Computed values

Crystal, Space group, Functional, Result
Zr3Ta2Sn3, P6_3/mcm, r2SCAN, formation energy with respect to competing phases 41 meV/atom; Fermi-level density of states 0.64 per eV per atom
Ca6VMo5O24, P-1, r2SCAN+U, formation energy with respect to competing phases 31 meV/atom
YCo4Sn3Sb9, R3, r2SCAN+rVV10, formation energy with respect to competing phases 42 meV/atom
Pt4AgAu, C2/m, r2SCAN, formation energy with respect to competing phases 25 meV/atom; Fermi-level density of states 1.23 per eV per atom